* MgCu2 (P6/mmm): DFT-PBEsol Debye temperature from elastic constants 361.1 K; vs experimental value: MgCu2 (C15, Fd-3m): Debye temperature = 332 K
* rock-salt CrN (Fm-3m): DFT-PBEsol (remark: not the ground state) Debye temperature from elastic constants 618.4 K
* Al3Ag (P4/mmm): DFT-PBEsol Debye temperature from elastic constants 392.1 K
* SrGaGeH (P3m1): DFT-PBEsol Debye temperature from elastic constants 355.8 K
* RbAg3Br4 (Pm-3m): DFT-PBEsol Debye temperature from elastic constants 150.2 K, m$_h$* (harmonic average over directions) 0.672 m_e
* L10 TiGa: DFT-r2SCAN Debye temperature from elastic constants 470.3 K
* Ti2CN (P4/mmm), on the lattice of Zr2CN: DFT (LDA) Debye temperature from elastic constants 672.2 K
* CrB-type BaPb (Cmcm): DFT-PBEsol Debye temperature from elastic constants 136.2 K
* Na$_4$Br$_3$F (Pm$\bar{3}$m): DFT-PBEsol Debye temperature from elastic constants 241.9 K
* beta-tin elemental silicon (I4$_1$/amd): DFT-PBEsol Debye temperature from elastic constants 564.0 K; vs experimental value: Si (phase not stated): Debye temperature = 645 K (listed as high-temperature value)
* CuAgI$_2$ (P$\bar{4}$m2): DFT-PBEsol Debye temperature from elastic constants 142.5 K
* Al$_2$NP (R$\bar{3}$m): DFT-PBEsol Debye temperature from elastic constants 585.5 K
* CaF2-type PtGa$_2$: DFT-PBEsol Debye temperature from elastic constants 190.5 K
* InAlO$_3$ (C2/m): MACE-MPA-0 (machine-learned potential) Debye temperature from elastic constants 512.0 K
* TaNbSi (P3m1): DFT-PBEsol Debye temperature from elastic constants 262.1 K
* wurtzite CdSe (P63mc): DFT-PBEsol Debye temperature from elastic constants 178.8 K; vs experimental value: Debye temperature = 180 K
* TiMo$_2$ (I4/mmm): DFT-r2SCAN Debye temperature from elastic constants 436.4 K
* NiAs-type scandium monotelluride: DFT-r2SCAN Debye temperature from elastic constants 285.8 K
* hexagonal vanadium diboride: DFT-PBEsol Debye temperature from elastic constants 1167 K; vs experimental value: Debye temperature = 850 K (calorimetric, low-temperature specific heat)
* Sc$_4$Se$_3$N (Pm$\bar{3}$m): PET-OMAD-S (machine-learned potential) Debye temperature from elastic constants 436.5 K
* rhombohedral Al4C3 (R-3m), at 5 GPa: DFT-PBEsol Debye temperature from elastic constants 921.1 K
* RuPtAgGa (F$\bar{4}$3m): DFT-r2SCAN Debye temperature from elastic constants 259.6 K
* Ga$_2$PSb (P3m1): DFT-PBEsol Debye temperature from elastic constants 308.5 K
* B$_3$N$_2$P (I$\bar{4}$m2): GFN1-xTB (tight binding) Debye temperature from elastic constants 1395 K